DFT results

crystal	space group	case	method	remark	result	lab value
tetragonal SrMgNiGe2	I-4m2	-	DFT-r2SCAN	-	resistivity times mean free path along worst axis 16.6 ×10⁻¹⁶ Ω m²	-
tetragonal Ta2NbRh	P42/mmc	-	DFT-r2SCAN	-	states at Fermi level with spin-orbit coupling 0.45 per eV per atom; cohesive energy with spin-orbit coupling 7.01 eV/atom	-
Ca3AsN	Pnma	-	r2SCAN+rVV10	-	shear modulus 50 GPa; Young's modulus 121 GPa	-
orthorhombic GePTe	Pnna	-	r2SCAN+rVV10 shifted to the HSE06 gap	-	calculated onset above band gap 0.29 eV; onset of direct absorption at 10 per μm 2.34 eV; direct absorption at 589 nm 3.3 per μm; efficiency of an ideal solar cell 0.5 μm thick by direct absorption 21.3 %	-
Mo2OCl8	C2/m	-	r2SCAN+U+rVV10	-	calculated least direct gap 0.66 eV	-
Ca2Ag4Al5	Fmmm	-	DFT-r2SCAN	-	field gradient Vzz (Ca) 2.33 ×10²¹ V/m²; field gradient's asymmetry (Ca) 0.10; quadrupole coupling size (Ca) 2.30 MHz; highest NQR line (Ca) 0.493 MHz; field gradient Vzz (Ag) -5.78 ×10²¹ V/m²; field gradient's asymmetry (Ag) 0.00	-
monoclinic AuGa5Te8	C2	-	r2SCAN+SOC	The undoped crystal's own electrons and holes change the coefficient by 10 μV/K or more up to 10¹⁸ per cm³ at 300 K, up to 10¹⁹ at 600 K and up to 10²⁰ at 900 K, and the second set's often at heavier doping and lower temperature too. Those values, of which some even have their sign reversed, hang on the gap, and on giving electrons and holes the same relaxation time. r2SCAN usually makes a gap too narrow. HSE06 gives these bands a gap of 0.44 eV	undoped Seebeck coefficient with scattering by density of states (300 K) -191 μV/K; undoped Seebeck coefficient with scattering by density of states (600 K) -136 μV/K; undoped Seebeck coefficient with scattering by density of states (900 K) -118 μV/K	-
Al4SiO8	C2/m	neutral Al vacancy, site 4i at 0.46 0 0.28, Al-rich	DFT-r2SCAN	-	formation energy 12.6 eV	-
CuMn2O6	P-31m	-	r2SCAN+U	-	largest atomic moment 2.52 μB; magnetisation 0.41 T; size of the spin polarisation at Fermi level 100 %; lead of parallel spins over the best other order -67 meV per magnetic atom	-
K2CN2	C2/m	-	DFT-r2SCAN	-	strongest infrared line 2013 cm-1; strongest infrared line's intensity 1957 km/mol; total infrared intensity 2587 km/mol; highest polar longitudinal frequency 2098 cm-1	-
cubic Sm2O3	-	-	DFT-PBEsol	-	density 7.22 g/cm³; energy above competing phases -429 meV/atom	density 7.255 g/cm³ (cubic)
hexagonal MgB2 (10-10) on trigonal SnSe2 (0001)	-	-	r2SCAN+rVV10	this method failed a lab check: work of separation	work of separation 1.86 J/m²	-
Zr3TiO8	P-43m	+1.6% biaxial strain in the (001) plane, other dimensions held	DFT-r2SCAN	-	lowest optical phonon at the zone centre (negative if imaginary) 114.0 cm⁻¹; mean electronic relative permittivity 5.331; long-wavelength refractive index (mean over directions) 2.309; birefringence (extraordinary less ordinary index) 0.006	-
Cd2Zn3Se3Te2	R3m	-1% biaxial strain in the (11-20) plane	DFT-HSE06	-	calculated band gap 0.9 eV	-
tetragonal CdSnSe2	P4/mmm	-	SevenNet-0 (machine-learned potential)	-	formation energy -0.5 eV per atom	-
BaMnGa2Ge	P4/mmm	+2.4% biaxial strain in the (100) plane	DFT-r2SCAN	-	lowest optical phonon at the zone centre (negative if imaginary) 95.52 cm⁻¹	-